{"formula": "Ni2SiO4 spinel", "case": "(111) in-plane biaxial strain of +3%", "xc": "DFT-HSE06", "lowest optical-branch frequency at the BZ center (negative for an imaginary mode) [cm-1]": 151.9}
{"formula": "MgZn4S4Te", "sg": "R3m", "xc": "DFT-PBEsol", "remark": "without LO-TO splitting", "top zone-centre optical mode [cm-1]": 374}